Formula, Space group, Functional, Result
ZrCr₂SiC₄, #156, MACE-MPA-0 (machine-learned potential), volume of the unit cell 90.81 Å³; number of atoms in the cell 8
NiB, #63, MACE-MPA-0 (machine-learned potential), unit cell volume (Z = 4) 63.52 Å³
hexagonal-diamond Ge, #194, r2SCAN meta-GGA, cell volume 91.47 Å³; number of atoms in the cell 4
pyrite-type NiSe₂, -, r2SCAN meta-GGA, volume of the unit cell (Z = 4) 219.7 Å³; volume per atom 18.31 Å³
ScS, P63/mmc, r2SCAN+rVV10, volume of the conventional unit cell 71.44 Å³; number of formula units Z 2; volume per atom 17.86 Å³
CaMn₂As₂, #164, r2SCAN meta-GGA, cell volume 107.7 Å³; number of formula units Z 1; volume per atom 21.54 Å³
MgRh2Si, Fm-3m, DFT (PBEsol), cell volume (Z = 4) 209.4 Å³; volume per atom 13.09 Å³
AgIn, #123, DFT (PBEsol), unit cell volume 38.97 Å³; number of atoms in the cell 2